Calculated properties

| Compound | Space group | System | Theory | Remark | Result |
|---|---|---|---|---|---|
| TiRhIrCu | No. 47 | - | r2SCAN | - | stiffness coefficient c<sub>44</sub> 141 GPa; stiffness coefficient c<sub>55</sub> 138 GPa; stiffness coefficient c<sub>66</sub> 132 GPa |
| K2Cu(C2O4)2·4H2O | P21/c | - | r2SCAN+rVV10 | - | net magnetization 0.041 T |
| Ge<sub>5</sub>As<sub>2</sub>Te<sub>8</sub> | No. 164 | - | HSE06 + SOC | - | undoped electrical conductivity over relaxation time at 300 K 0.13 ×10¹⁸ per Ω m s; undoped electrical conductivity over relaxation time at 600 K 1.1 ×10¹⁸ per Ω m s |
| SrIn<sub>2</sub>Se<sub>4</sub> | No. 70 | Sn<sub>In</sub> center, 32h site at (0.12, 0.25, 0.49), under the most favorable growth conditions for the defect | r2SCAN+rVV10 with HSE06 band edges | - | defect formation energy of the +1 charge state for E<sub>F</sub> at the valence band edge -1.11 eV; defect formation energy of the -1 charge state for E<sub>F</sub> at the valence band edge 2.71 eV |
| CdZn3Se4 | P-4m2 | - | LDA | - | frequency of the lowest Γ-point optical mode (negative values denote imaginary frequencies) 44.79 cm⁻¹ |
| KBr<sub>2</sub>Cl<sub>6</sub> | No. 15 | - | r2SCAN+rVV10 | - | g(E<sub>F</sub>) 0.45 per eV per atom |
| C<sub>7</sub>H<sub>14</sub>AgF<sub>3</sub>O<sub>3</sub>S<sub>4</sub>Si | No. 4 | - | HSE06 | - | calculated lowest direct bandgap 4.71 eV; calculated band gap including spin-orbit coupling 4.70 eV |
| Li<sub>5</sub>NbO<sub>5</sub> | No. 12 | - | r2SCAN | - | G-modulus 72 GPa; E-modulus 176 GPa |
| Pt5InSi | P4/mmm | - | r2SCAN | - | phonon cut-off frequency ν<sub>max</sub> 367 cm⁻¹; average phonon frequency 145 cm⁻¹; Θ<sub>D</sub> from the first moment of the phonon DOS 278 K; width of the widest forbidden frequency range between phonon bands 135 cm⁻¹; zero-point energy (ZPE) 27.0 meV per atom; gravimetric heat capacity at constant volume (298 K) 0.148 J/g·K |
| MnAl2 | Fd-3m | - | r2SCAN | - | mean net atomic charge of Mn from Bader analysis -1.51 e; mean net atomic charge of Al from Bader analysis 0.75 e |
| V<sub>4</sub>Cr<sub>3</sub>Fe | No. 123 | - | r2SCAN | - | shortest V–Cr bond length 2.54 angstrom; shortest V–Fe bond length 2.54 angstrom |
| Mg<sub>3</sub>SeS<sub>2</sub> | No. 71 | V<sub>Mg</sub> center, at (0, 0, 0) on Wyckoff site 2a, growth optimized to form this defect | r2SCAN with HSE06 band edges | further charges may be stable | defect formation energy of the +2 charge state for E<sub>F</sub> at the valence band edge 1.50 eV; defect formation energy of the 0 charge state for E<sub>F</sub> at the valence band edge 2.65 eV; defect formation energy of the -1 charge state for E<sub>F</sub> at the valence band edge 2.72 eV; defect formation energy of the -2 charge state for E<sub>F</sub> at the valence band edge 3.62 eV |
| CaInF5 | C2/c | Ca on In's site | HSE06 | further charges may be stable | (0/−) defect level above the top of the valence band 1.43 eV; (0/−) defect level below the bottom of the conduction band 5.94 eV |
| Na<sub>2</sub>Ni<sub>2</sub>FeO<sub>6</sub> | No. 12 | - | HSE06 | - | largest magnitude of the magnetisation integrated over one Fe-centred atomic sphere 3.27 Bohr magnetons; largest magnitude of the magnetisation integrated over one Ni-centred atomic sphere 0.90 Bohr magnetons; largest magnitude of the magnetisation integrated over one O-centred atomic sphere 0.16 Bohr magnetons |
| Lu<sub>7</sub>Te | No. 63 | - | r2SCAN | - | electric field gradient (EFG) V<sub>zz</sub> at tellurium nuclei -15.8 ×10²¹ V/m²; asymmetry parameter η of the Te EFG tensor 0.49 |
| (001)-oriented Ir<sub>2</sub>NiO<sub>6</sub> surface | No. 136 | 4.6 Å thick film | PBEsol | doubtful | net magnetization 0.21 μB/atom |